Computed values

We ran r²SCAN with HSE06 band edges on a Li-site vacancy (VLi) in hexagonal lithium tantalum oxide LiTaO2 (space group P63/mmc) (optimal growth conditions for forming the defect) and found that its formation energy ΔE_f with the Fermi level at the center of the bandgap is -0.50 eV.

When interstitial Sb (Sb_i) in triclinic WSb2O6 (space group P-1) (optimal growth conditions for forming the defect) is calculated with r²SCAN with HSE06 band edges (remark: further charges may be stable), the formation energy ΔE_f with the Fermi level at the center of the bandgap is -0.03 eV.

When Sr on Ba's site in rock-salt BaSe (space group Fm-3m) (in the growth that favours it most) is calculated with r²SCAN+rVV10 with HSE06 band edges, the formation energy ΔE_f with the Fermi level at the center of the bandgap is 0.02 eV.

When interstitial O in MoO3 (space group Pna21) (in the growth that favours it most) is calculated with r²SCAN with HSE06 band edges (remark: further charges may be stable), the formation energy ΔE_f with the Fermi level at the center of the bandgap is 2.70 eV.

We ran r²SCAN with HSE06 band edges on a F dopant on a S site (FS) in tetragonal magnesium mercury zinc sulfide MgHgZn2S4 (space group I-42m) (optimal growth conditions for forming the defect) and found that its formation energy ΔE_f with the Fermi level at the center of the bandgap is 1.65 eV.

When an O dopant on a N site (ON) in monoclinic gallium aluminum nitride GaAl2N3 (space group Cm) (under growth conditions most conducive to the defect, on the 2a site at (0.18, 0, 0.48)) is calculated with r²SCAN with HSE06 band edges (remark: further charges may be stable), the formation energy ΔE_f with the Fermi level at the center of the bandgap is 0.41 eV.

When an O-site vacancy (VO) in cubic K3OI (space group Pm-3m) (optimal growth conditions for forming the defect) is calculated with r²SCAN+rVV10 with HSE06 band edges (remark: further charges may be stable), the formation energy ΔE_f with the Fermi level at the center of the bandgap is 0.37 eV.

We ran r²SCAN with HSE06 band edges on Li on Zn's site in chalcopyrite ZnSiP2 (space group I-42d) (in the growth that favours it most) and found that its formation energy ΔE_f with the Fermi level at the center of the bandgap is 0.42 eV.